- K2HgIBr3 (No. 4): HSE06 calculated direct band gap 3.39 eV
- rock-salt LaP, uniaxially strained by +0.75% along [001]: PBE average DOS within approximately ±0.2 eV of the Fermi level 0.102 states/eV per atom
- wurtzite AlN, biaxially strained by +2% in the (0001) plane: PBEsol lowest q = 0 optical phonon frequency ν_opt (minus sign if imaginary) 241.1 1/cm, κl,avg (300 K) 253.0 W m⁻¹ K⁻¹, κ_lat ⊥ c at 300 K 257.7 W m⁻¹ K⁻¹, c-axis κ_lat at 300 K 243.7 W m⁻¹ K⁻¹, orientation-averaged phonon thermal conductivity at 300 K for isotopically pure material 253.2 W m⁻¹ K⁻¹ [expt.: unstrained AlN (P63mc): thermal conductivity 260 W/(m K) (ceramic, >99.8% purity); unstrained AlN (hexagonal, P63mc): thermal conductivity 285 W/(m K); unstrained AlN (wurtzite, P63mc): thermal conductivity 250 W/(m K) (single crystal, 300 K)]
- BaAg2CuV2O8 (No. 2): r2SCAN volumetric mass density 5.61 g cm⁻³, E_compound − E_competing phases 13 meV per atom, cohesive energy per atom 5.10 eV atom⁻¹
- Zn3In2Ge3N8 (Pc), start: r²SCAN: G0W0@r2SCAN smallest vertical quasi-particle gap at the G₀W₀ level with an r²SCAN reference 2.39 eV, difference between the direct and fundamental band gaps (G0W0 from r2SCAN) 0.00 eV
- Ac2MnPoO6 (No. 225): PBE+U max. atomic moment 4.04 μB, volume magnetization μ0M 0.00 T, energy of the lowest non-ferromagnetic order relative to the ferromagnetic state -24 meV per magnetic atom
- Rb2HgCoF6 (No. 225): r2SCAN+U volumetric mass density 5.60 g cm⁻³
- C15 LuCo2 (111), alternative slab cut: r2SCAN surface formation energy 1.79 J/m^2
- half-Heusler ScNiSb, +2.25% biaxial (001) strain at constant perpendicular cell length: vdW-DF-cx energy relative to the unstrained structure 15.80 meV per atom, average of the two in-plane principal stresses (tension taken as positive) 5.463 GPa
- Mg3Pt3ZnGe3 (No. 156): r2SCAN, from the optical spectrum free-carrier plasma frequency ωp 4.97 eV
- TlAlI4 (No. 4): PBE calculated direct band gap 3.59 eV
- Na3Li2Mn6P6 (Cmm2): PBE with spin-orbit coupling in second variation magnetocrystalline anisotropy constant K (PBE) 0.62 MJ/m³, PBE magnetic anisotropy energy (MAE) per magnetic atom 0.201 meV, m_orb of the most magnetic atom (PBE) 0.007 μB
- RbKWO4 (No. 12): r2SCAN volume 19.3 Å3/atom
- Sc(SCN)S (Pmmn): r2SCAN+rVV10 (remark: without LO-TO splitting) top zone-centre optical mode 2023 1/cm
- CdIn2 (No. 225): LDA lowest q = 0 optical phonon frequency ν_opt (minus sign if imaginary) 93.10 1/cm
- Cs2TlCrCl6 (No. 225): r2SCAN+U+rVV10 max. atomic moment 2.77 μB, volume magnetization μ0M 0.00 T, energy of the lowest non-ferromagnetic order relative to the ferromagnetic state -5 meV per magnetic atom
- NbNi2Si2 (I4/mmm): r2SCAN transport spin polarisation Pt (negative for minority spin) 0.0 %, smallest principal value of the plasma frequency tensor 3.35 eV, largest principal plasma frequency 4.32 eV, resistivity scaling figure of merit ρ0 × λ 14.0 10⁻¹⁶ Ω m², (ρλ)_min (best transport axis) 11.6 10⁻¹⁶ Ω m², worst-axis ρλ product 15.7 10⁻¹⁶ Ω m²
- AlCrCl6 (R3): r2SCAN+U volume 23.5 Å3/atom
- GeAs2Te4 (No. 166): HSE06 calculated direct band gap 0.73 eV
- WMoGe (P3m1): r2SCAN Fermi velocity averaged over the Fermi surface 2.993 10⁵ m/s, direction-averaged ωp 3.901 eV, in-plane Drude plasma frequency 4.213 eV, intraband plasma frequency ωp (E ∥ c) 3.186 eV, bulk resistivity × MFP, directional mean 12.75 10⁻¹⁶ Ω m², basal-plane ρλ 11.06 10⁻¹⁶ Ω m²
- Fe3Ag (Pm-3m): AM05 average DOS within approximately ±0.4 eV of the Fermi level 0.975 states/eV per atom, near-EF spin polarization -55.14 %, largest single-site spin moment (m_max) 2.558 μB
- WHfN2 (No. 187): PBEsol (remark: doubtful) electrical resistivity at 300 K 33.9 uOhm cm
- CoTiAl3 (No. 156): PBEsol calculated E_gap 0.00 eV
- β-MoB2, +1.5% biaxial (0001) strain at constant perpendicular cell length: PBEsol average DOS within approximately ±0.2 eV of the Fermi level 0.314 states/eV per atom, direction-averaged ωp 6.032 eV, in-plane Drude plasma frequency 5.363 eV, intraband plasma frequency ωp (E ∥ c) 7.185 eV, bulk resistivity × MFP, directional mean 9.156 10⁻¹⁶ Ω m², basal-plane ρλ 10.80 10⁻¹⁶ Ω m²